Computed values

- BaSbF5 [Pbcm]: G0W0@r²SCAN offset of the lowest direct bandgap above the fundamental bandgap in one-shot GW before excitonic corrections 0.24 eV